We ran r²SCAN on AlLaNi₃Zn (space group P2/m, monoclinic) and found that its calculated Eg is 0.00 eV.
When Li2AgUBr8 (space group P-1) is calculated with r²SCAN+U, the total magnetic moment per atom is 0.00 μB/atom.